According to DFT-HSE06, Sn_Si at the C54-TiSi2(010)/Si(001) interface (1.35×10¹⁴ per cm²) (remark: an idealized interface; the same calculation in r2SCAN failed its lab check) has a change in n-type Schottky barrier height (doped − undoped) of -0.02 eV.